Simulation summary

Q: What does r²SCAN+rVV10 give for Rb2MgGeBr6 in Fm-3m?
A: The highest ν_NQR(Br) is 85.1 MHz.